First-principles data

formula & space group & theory & average sound velocity v$_m$ [km s⁻¹] & fastest elastic wave speed in any crystal direction [km s⁻¹] & minimum sound velocity over all directions [km s⁻¹] & polycrystalline specific acoustic impedance ρv_L [MRayl] & κ$_{min}$ (Cahill, 300 K) [W/m-K] \\
\hline
monoclinic BaMn$_2$O$_4$ & P2$_1$/m & r2SCAN+rVV10 & 2.99 & 7.26 & 1.93 & 29.4 & 0.94 \\